Calculated properties

the scandium hafnium tin carbide ScHf₃Sn₂C₂ (P3m1) was studied in r2SCAN meta-GGA, where its states at the Fermi level equals 0.33 per eV per atom.